{"formula": "La₆NiGe₂S₁₄", "sg": "#143", "case": "T/K = 600", "xc": "r2SCAN meta-GGA", "lattice thermal conductivity [W/(m K)]": 0.90, "isotopically pure lattice thermal conductivity [W/(m K)]": 0.90, "lattice thermal conductivity in 100 nm grains [W/(m K)]": 0.75, "lattice thermal diffusivity [mm²/s]": 0.52, "isochoric heat capacity [MJ/(m³ K)]": 1.72, "heat capacity weighted anharmonic linewidth percent of frequency": 5.6}
{"formula": "Ag₂MgSiS₄", "sg": "#121", "xc": "r2SCAN meta-GGA", "field gradient Vzz (Ag) [×10²¹ V/m²]": -5.56, "field gradient's asymmetry (Ag)": 0.00, "field gradient Vzz (Mg) [×10²¹ V/m²]": 1.56, "field gradient's asymmetry (Mg)": 0.00, "quadrupole coupling size (Mg) [MHz]": 7.49, "highest NQR line (Mg) [MHz]": 2.25}
{"formula": "CePaO₄ (cerium protactinium oxide)", "sg": "#141", "xc": "r2SCAN meta-GGA", "mean Bader basin volume (Ce) [Å³]": 16.2, "mean Bader basin volume (Pa) [Å³]": 15.4, "mean Bader basin volume (O) [Å³]": 12.7}
{"formula": "intermetallic Ca₂PaIr₂", "sg": "#15", "xc": "r2SCAN meta-GGA", "energy of formation [eV/atom]": -0.69}
{"formula": "AlTi₁₅O₃₂ (aluminum titanium oxide)", "sg": "#69", "xc": "r2SCAN+U", "calculated band gap [eV]": 0.00}
{"formula": "WV₂C₂Si", "sg": "#194", "xc": "SCAN+rVV10", "density of states within about 0.4 eV of the Fermi level [states/eV per atom]": 0.699}
{"formula": "SmB₅C", "sg": "#99", "case": "+0.5% (001) biaxial strain", "xc": "DFT (PBEsol)", "density of states within about 0.2 eV of the Fermi level [states/eV per atom]": 1.416, "spin polarisation near the Fermi level [%]": 91.38, "largest spin moment on one atom [μB]": 5.505, "energy relative to the unstrained cell [meV/atom]": 0.665, "mean in-plane stress, positive in tension [GPa]": 2.375}
{"formula": "C₇H₄O₂SZn", "sg": "#15", "xc": "r2SCAN+rVV10", "bulk modulus [GPa]": 11}
{"formula": "Re(0001) on MoN(10−11) (δ-MoN structure)", "xc": "r2SCAN+rVV10", "work of separation [J/m²]": 4.74, "work of adhesion (at most twice the metal's surface energy) [J/m²]": 4.74, "contact angle [degrees]": 61.4, "spacing [Å]": 2.00}
{"formula": "NaSr₂GaP₃ (sodium strontium gallium phosphide)", "sg": "#12", "xc": "r2SCAN + spin-orbit coupling", "r2SCAN gap with the coupling [eV]": 0.52}
{"formula": "In3Ga3As4Sb2", "sg": "P3m1", "xc": "PET-MAD-S 1.6 (machine-learned potential)", "remark": "without LO-TO splitting", "top optical phonon [cm-1]": 258}
{"formula": "FeAlO(PO₄)", "sg": "#14", "xc": "r2SCAN+U", "electron mass (at 9° from c) [m_e]": 0.92, "electron mass (along b) [m_e]": 1.1, "electron mass (at 9° from the normal to the bc plane) [m_e]": 1.3}
{"formula": "RbGeB₃O₇", "sg": "#33", "xc": "Boltzmann equation in the hybrid HSE06", "share of the lattice thermal conductivity that is tunnelling between modes at 300 K by the Boltzmann equation in HSE06 [%]": 24.79, "ratio of the best direction's lattice thermal conductivity to the worst's at 300 K by the Boltzmann equation in HSE06": 1.46, "lattice thermal conductivity in its worst direction at 300 K by the Boltzmann equation in HSE06 [W/(m K)]": 1.03, "mean width of the phonons, as a share of their frequency, at 300 K by the Boltzmann equation in HSE06 [%]": 3.09, "mean lattice thermal conductivity in HSE06 at 300 K [W/(m K)]": 1.3}
{"formula": "amorphous Al58Zr35Hf7 oxide", "xc": "r2SCAN+rVV10", "remark": "a learned potential made the glass; this method failed its lab check; its conductivities tend to be low", "Allen-Feldman thermal conductivity (100 K) [W/(m K)]": 0.453, "Allen-Feldman thermal conductivity (150 K) [W/(m K)]": 0.692, "Allen-Feldman thermal conductivity (200 K) [W/(m K)]": 0.878, "Allen-Feldman thermal conductivity (250 K) [W/(m K)]": 1.02, "Allen-Feldman thermal conductivity (400 K) [W/(m K)]": 1.24, "Allen-Feldman thermal conductivity (500 K) [W/(m K)]": 1.32}
{"formula": "CdIn₄Sb₄Se", "sg": "#160", "case": "T/K = 600", "xc": "r2SCAN+rVV10", "cubic forces at classical thermal displacements percent of harmonic": 28, "four phonon percent of heat carrying phonons scattering": 35, "tunnelling percent of conductivity": 5}
{"formula": "intermetallic Nb₈Cu₃Ag", "sg": "#107", "xc": "PET-OMAD-S (machine-learned potential)", "energy of formation [eV/atom]": 0.08}
{"formula": "CsSbTe₂", "sg": "#14", "xc": "r2SCAN+rVV10", "mean Bader charge (Cs) [e]": 0.78, "mean Bader charge (Sb) [e]": 0.51, "mean Bader charge (Te) [e]": -0.65}
{"formula": "PdAsS", "sg": "#31", "xc": "r2SCAN meta-GGA", "quadrupole coupling size (S) [MHz]": 14.1, "highest NQR line (S) [MHz]": 7.89}
{"formula": "intermetallic La₂PdAu₄Ga₃", "sg": "#115", "xc": "r2SCAN meta-GGA", "electrons per atom (filled shells, La 5d)": 2.0, "band centre from the Fermi level (filled shells, La 5d) [eV]": -2.62, "electrons per atom (filled shells, La 4f)": 0.2, "band centre from the Fermi level (filled shells, La 4f) [eV]": -1.90, "electrons per atom (filled shells, Pd 4d)": 9.4, "band centre from the Fermi level (filled shells, Pd 4d) [eV]": -2.60}
{"formula": "YAlCO", "sg": "R-3m", "xc": "HSE06 hybrid DFT", "calculated band gap [eV]": 1.26}
{"formula": "Bi₄GeTe₇", "sg": "#164", "xc": "DFT (PBEsol)", "volume [Å³/atom]": 32.2}
{"formula": "CsK₂AlAs₂ (cesium potassium aluminum arsenide)", "sg": "#72", "xc": "r2SCAN+rVV10", "electron density of states mass [m_e]": 0.22, "effective density of conduction states at 300 K [per cm³]": 2.6e+18, "distance to the next conduction band [eV]": 1.11, "hole mass [m_e]": 0.81, "hole density of states mass [m_e]": 1.0, "effective density of valence states at 300 K [per cm³]": 2.5e+19}
{"formula": "intermetallic Ag₂Zn₂Al", "sg": "#15", "xc": "r2SCAN meta-GGA", "remark": "metallic, and in good metals electrons carry most of the heat", "bulk over shear modulus": 2.42, "longitudinal sound speed [km/s]": 4.50, "transverse sound speed [km/s]": 2.32, "mean sound speed [km/s]": 2.60, "Debye temperature [K]": 310, "minimum lattice thermal conductivity [W/(m K)]": 0.82}
{"formula": "L21 MnFe₂Si", "case": "[110], [001] shear strain component = +3.6%", "xc": "DFT-LDA", "density of states within about 0.2 eV of the Fermi level [states/eV per atom]": 0.984, "mean Fermi velocity [10⁵ m/s]": 1.363, "spin polarisation near the Fermi level [%]": 97.66, "largest spin moment on one atom [μB]": 2.771}